{"formula": "GaP3O9", "sg": "Cc", "xc": "r²SCAN", "volume of the conventional unit cell [Å³]": 624.0, "number of formula units Z": 4}
{"formula": "PbSrTl2Br6", "sg": "R3", "xc": "BLYP", "unit cell volume (hexagonal axes, 30 atoms) [Å³]": 1287}
{"formula": "PdC2", "sg": "Pa-3", "xc": "LDA", "volume of the unit cell [Å³]": 116.9, "number of atoms in the cell": 12, "volume per atom [Å³]": 9.743}
{"formula": "ZrCu3S4", "sg": "I-42m", "xc": "vdW-DF3-opt2", "conventional cell volume [Å³]": 308.0, "number of formula units Z": 2}
{"formula": "BiScSr2O6", "sg": "C2/c", "xc": "PBEsol", "unit cell volume (Z = 4) [Å³]": 547.5}
{"formula": "NiPt2Zn", "sg": "P4/mmm", "xc": "r²SCAN", "volume of the unit cell [Å³]": 54.52, "number of atoms in the cell": 4, "volume per atom [Å³]": 13.63}
{"formula": "NiCaGeSi2", "sg": "I4mm", "xc": "optB88-vdW", "unit cell volume [Å³]": 170.7, "number of formula units Z": 2, "volume per atom [Å³]": 17.07}
{"formula": "Ga2Al2B3As7", "sg": "I-4m2", "xc": "PET-OMAD-S (machine-learned potential)", "volume of the conventional unit cell (28 atoms) [Å³]": 519.5, "volume per atom [Å³]": 18.55}